Calculated properties

Within Meep, on r2SCAN, LiMg2Ga (Fm-3m) is found to have a wire-grid polarisation extinction ratio for 365 nm light of 29.8 dB and a wire grid polarizer transmission (365 nm) of 81 %.